{"compound": "tetragonal LaZnBiO", "space_group": "P4/nmm", "method": "r2SCAN meta-GGA", "effective mass of conduction electrons within the a–b plane [m_e]": 0.13, "electron effective mass along c [m_e]": 2.8}
{"compound": "ZrSi2-type hafnium digermanide", "method": "r2SCAN meta-GGA", "ρλ figure of merit along the worst transport axis [×10⁻¹⁶ Ω m²]": 45.4}
{"compound": "bismuth(0001) [R-3m]/BaAgP(0001) [P6₃/mmc]", "method": "r²SCAN+rVV10 with HSE06 band edges", "remark": "this method failed a lab check: a barrier's change between two metals on one substrate", "barrier height ΦBn [eV]": 0.92, "barrier height ΦBp [eV]": -0.18}
{"compound": "SrAc2HfO6", "space_group": "R3", "method": "r2SCAN meta-GGA", "convex hull distance ΔE_hull [meV per atom]": 54, "cohesive energy [eV/atom]": 6.80, "ρ_calc [g/cm^3]": 8.24, "DFT+SOC formation energy [eV/atom]": -3.568}
{"compound": "rhombohedral Mg₃Zn₂S₃Se₂", "space_group": "R3m", "system": "P = 3 GPa", "method": "AM05", "calculated direct gap Eg,dir [eV]": 2.223}
{"compound": "tetragonal ZnPd₂In", "space_group": "P4/mmm", "method": "vdW-DF-cx", "compression modulus [GPa]": 143}
{"compound": "tetragonal Ti₃Tc₂Zn", "space_group": "P4/mmm", "method": "r2SCAN meta-GGA", "volume per atom [Å³/atom]": 15.1}
{"compound": "monoclinic Ba₅CaTa₃₆O₉₆", "space_group": "C2", "method": "r2SCAN meta-GGA", "volume per atom [Å³/atom]": 13.1}
{"compound": "orthorhombic ZrVB₄", "space_group": "Immm", "method": "GGA-PBEsol", "lowest zone-center optical phonon frequency (negative if imaginary) [cm-1]": 241.3, "dimensionless electron–phonon coupling λel-ph": 0.286, "electron mean free path at 300 K [nm]": 10.06}
{"compound": "tetragonal MnRh₂Al₃", "space_group": "P4/mmm", "system": "under biaxial strain of +1.5% in the (001) plane, other dimensions fixed", "method": "HSE06 hybrid DFT", "lowest zone-center optical phonon frequency (negative if imaginary) [cm-1]": 103.5}
{"compound": "BaO", "space_group": "P63/mmc", "measured": "BaO (Fm-3m): electronic permittivity 4 (298 K), refractive index 1.98 (at 589.3 nm, 293 K)", "method": "r²SCAN and r²SCAN+rVV10", "high-frequency relative permittivity": 3.45, "phonon contribution to the static permittivity": 14.4, "index of refraction (n)": 1.86, "birefringence Δn": 0.018, "sub-bandgap reflectance": 0.090, "αel [Å³ per formula unit]": 5.27}
{"compound": "nickel germanide (001) [Pnma]/silica(110) [I-42d]", "method": "r²SCAN+rVV10 with HSE06 band edges", "remark": "this method failed a lab check: a barrier's change between two metals on one substrate", "barrier height ΦBn [eV]": 3.43, "barrier height ΦBp [eV]": 4.40}
{"compound": "α-aluminium oxide", "system": "temperature: 300", "measured": "thermal conductivity 0.33 W/(cm K), or 33 W/(m K) (corundum, along c, 298 K)", "method": "HSE06 hybrid DFT", "HSE06 lattice thermal conductivity κ_lat in the c direction at 300 K from the phonon Boltzmann equation [W/m-K]": 38.11}
{"compound": "ScNiZn2", "space_group": "Cmcm", "method": "r2SCAN meta-GGA", "wavelength of the dip in reflectivity [nm]": 620, "reflectivity at the dip wavelength [%]": 53}
{"compound": "trigonal BaMgZn₂Ge₂", "space_group": "P-3m1", "method": "r2SCAN meta-GGA", "unscreened Drude plasma frequency ħω_p [eV]": 2.25, "minimum unscreened plasma energy over polarizations [eV]": 1.70, "position of the lowest plasmon resonance [eV]": 12.07, "opaque-surface solar absorptance α_sol [%]": 50, "daylight transmission at 10 nm thickness [%]": 17, "width of the hyperbolic region [eV]": 0.00}
{"compound": "monoclinic K₇CN₂", "space_group": "C2/m", "method": "GGA-PBEsol", "volume per atom [Å³/atom]": 46.6}